Simulation summary

At the r2SCAN meta-GGA level, AlAsO4 (space group No. 109) shows a magnetic moment per formula unit of 0.00 μB.
At the r2SCAN meta-GGA level, FeNb2O6 (space group No. 12) (remark: other calculations of this phase find no net moment) shows a magnetic moment of 4.00 μB per formula unit.